Computed values

## orthorhombic CoRhP (Pnma)
r2SCAN results
net moment: 0.24 μB per atom

## rhombohedral TaNb₂Co₉ (R-3m)
r2SCAN results
net moment: 0.46 μB per atom